Calculated properties

Compound; Space group; Case; Theory; Computed band gap [eV]
La2SSe2; C2/m; -; HSE06; 2.66
Ba6Ca3Mg; P21/m; -; r2SCAN; 0.00
L21 Fe2HfSi; -; -; HSE06; 2.02
Ca2MgMoO6; P-1; using the Sr2MgMoO6 cell parameters; PBE0; 4.38
C16H15NO3S; P-1; -; HSE06; 3.88
CaZrGeO5; C2/c; -; r2SCAN0; 6.80
GaBr2; Pnna; -; HSE06; 3.71
SnV4O12; C2; -; r2SCAN; 3.05
YNi2Ga; P63/mmc; -; PBEsol; 0.00
tetragonal scheelite BiVO4; -; -; HSEsol+SOC; 3.10
RbHgUCl6; P-31c; -; r2SCAN+rVV10; 0.94
Fr2UF7; C2/c; -; HSE06; 3.49
Y4Ti3GeO14; R-3m; -; HSE06; 4.49
AgNi3Cu2; P-3m1; -; PBEsol+DMFT; 0.00
FrReCl6; C2/c; -; HSE06; 0.92
Lu4CuIn3; P4/mmm; -; PBEsol; 0.00
VW3Se5Te3; P3m1; -; PBEsol; 0.00
ZrCo2Si2; I4/mmm; -; LDA; 0.00
Bi3AsSe6; R3m; +2% biaxial strain parallel to (0001), zero out-of-plane strain; r2SCAN+D4; 0.32
ordered Al0.75Ga0.25O; C2; ε_biax = -1% in the (001) plane; PBEsol; 2.07
LiCu3HfTiO6; C2; -; r2SCAN+U; 2.10
Mg2Zn2N2IBr; Pbca; -; r2SCAN+rVV10; 2.90
Na3U2TiS6; C2/m; -; HSE06; 0.57
PaHSeBr; R3m; -; HSE06; 2.04
Zr3SeS5; R3; ε_biax = +1% in the (0001) plane; HSE06+D3; 1.73
Y2Ni2Ga3; C2/m; -; r2SCAN; 0.00
V6AlSn; Pm-3; -; r2SCAN; 0.00
MgHgSn2P4; I-4; +1.6% [001] uniaxial strain, lateral dimensions fixed; HSE06; 1.23
ordered Hf2Te0.5S0.5; Amm2; -; PBEsol; 0.00
CsGdTe2; R-3m; -; HSE06; 1.93
CaLaSi2; -; (001) film, about 13 Å thick (on the ordered crystal's own axes), with Ge for the outermost Si; HSE06; 0.00
Cs2TeN2; R-3m; -; HSE06; 2.30